Formula, Theory, Minimum distance across the interface d_min [Å]
hexagonal molybdenum mononitride (10-10) on rhombohedral LiPb (10-11), r2SCAN+rVV10, 1.97